DFT results

| formula | space group | theory | result |
|---|---|---|---|
| B₆Co₂NiY₂ | Cmmm, No. 65 | r2SCAN | yttrium 4d density of states at the Fermi energy per eV per yttrium atom 0.24; cobalt 3d density of states at the Fermi energy per eV per cobalt atom 0.65; nickel 3d density of states at the Fermi energy per eV per nickel atom 0.50; boron 2p density of states at the Fermi energy per eV per boron atom 0.18 |
| Ca₅Pt | Pnma, No. 62 | r2SCAN | calcium 3d density of states at the Fermi energy per eV per calcium atom 0.57; platinum 5d density of states at the Fermi energy per eV per platinum atom 0.092 |